First-principles data

compound  space group  system  theory  result
titanium phosphide (Ti₂P)  I4/mmm, No. 139  -  r2SCAN  bulk modulus B 159 GPa
SmF3  Pnma  electrons  HSE06  absolute Seebeck coefficient S(T = 300 K) at doping level N = 1e+18 cm⁻³ -645 μV K⁻¹; absolute Seebeck coefficient S(T = 300 K) at doping level N = 1e+19 cm⁻³ -449 μV K⁻¹; absolute Seebeck coefficient S(T = 300 K) at doping level N = 1e+20 cm⁻³ -271 μV K⁻¹; absolute Seebeck coefficient S(T = 300 K) at doping level N = 1e+21 cm⁻³ -114 μV K⁻¹